monoclinic CeIrCoSi<sub>2</sub> (C2) by MACE-MPA-0 (machine-learned potential) => volume of the conventional unit cell 485.9 Å³, number of atoms in the cell 30
orthorhombic BaMgSi (Pnma) by GGA-PBEsol => volume of the conventional unit cell 319.4 Å³, number of formula units Z 4, volume per atom 26.62 Å³
Nb2S (P4/nmm) by r²SCAN+rVV10 => volume of the conventional unit cell (6 atoms) 102.9 Å³, volume per atom 17.15 Å³
rhombohedral CdCl<sub>2</sub> (R-3m) by rev-vdW-DF2 => volume of the conventional unit cell (hexagonal axes, Z = 3) 224.0 Å³
monoclinic Ni<sub>3</sub>Cu<sub>2</sub>Al (C2/m) by GGA-PBEsol => volume of the conventional unit cell 132.5 Å³, number of formula units Z 2, volume per atom 11.04 Å³
orthorhombic ZrHf<sub>3</sub>Si<sub>4</sub> (Pmm2) by GGA-PBEsol => volume of the conventional unit cell 136.7 Å³, number of formula units Z 1, volume per atom 17.08 Å³
orthorhombic HfTiNbN<sub>3</sub> (Imm2) by PET-OMat-S (machine-learned potential) => volume of the conventional unit cell (12 atoms) 130.2 Å³
rhombohedral Cd<sub>3</sub>Be<sub>2</sub>Se<sub>4</sub>Te (R3m) by PET-OMAD-S+D3(BJ) (machine-learned potential) => volume of the conventional unit cell (hexagonal axes, Z = 3) 708.8 Å³, volume per atom 23.63 Å³
rhombohedral HgZn<sub>4</sub>STe<sub>4</sub> (R3m) by r2SCAN meta-GGA => volume of the conventional unit cell (hexagonal axes, 30 atoms) 839.7 Å³
tetragonal YSi<sub>2</sub>TaO<sub>8</sub> (I-4m2) by r2SCAN meta-GGA => volume of the conventional unit cell 264.2 Å³, number of formula units Z 2
rhombohedral Ni<sub>2</sub>PdTiO<sub>6</sub> (R3) by r²SCAN+U => volume of the conventional unit cell (hexagonal axes) 304.5 Å³, number of formula units Z 3
trigonal CaBeZn<sub>2</sub>S<sub>4</sub> (P3m1) by r2SCAN meta-GGA => volume of the conventional unit cell 165.2 Å³, number of formula units Z 1